HSE06 hybrid DFT run on lutetium selenide Lu6Se5 in C2/m, monoclinic finished: unit-cell volume (Z = 2) = 516.3 Å³
DFT (PBEsol) run on Ru2IrCo2 in Cm finished: unit cell volume (Z = 2) = 124.2 Å³
r2SCAN+rVV10 run on Cs4TlSbCl12 in P4/mmm, tetragonal finished: volume of the unit cell = 548.1 Å³, number of formula units Z = 1, volume per atom = 30.45 Å³
Tersoff (force field) run on Si4C in Cm, monoclinic finished: conventional cell volume (Z = 4) = 314.5 Å³
r2SCAN meta-GGA run on copper oxide Cu3O in P-31m, trigonal finished: unit cell volume (8 atoms) = 85.70 Å³
DFT-LDA run on Ag-Pt-Cu compound AgPtCu4 in F-43m, cubic finished: unit-cell volume = 298.3 Å³, number of formula units Z = 4, volume per atom = 12.43 Å³
r2SCAN meta-GGA run on SiC in Pbca, orthorhombic finished: volume of the unit cell = 172.2 Å³, number of atoms in the cell = 16
r2SCAN meta-GGA run on La-Ir-Au-Ga compound La2Ir3AuGa4 in P-4m2, tetragonal finished: cell volume V (10 atoms) = 192.8 Å³, volume per atom = 19.28 Å³
DFT-LDA run on Hf2TiS6 in P-3m1 finished: volume of the conventional unit cell = 176.8 Å³, number of atoms in the cell = 9
DFT-LDA run on tantalum niobium nitride Ta2NbN3 in Ima2, orthorhombic finished: volume of the unit cell (Z = 4) = 264.8 Å³
r2SCAN meta-GGA run on manganese iron silicide MnFeSi4 in P4/mmm, tetragonal finished: cell volume V = 75.12 Å³, number of formula units Z = 1
DFT-LDA run on Ga3PAs2 in Imm2, orthorhombic finished: conventional cell volume (Z = 2) = 256.0 Å³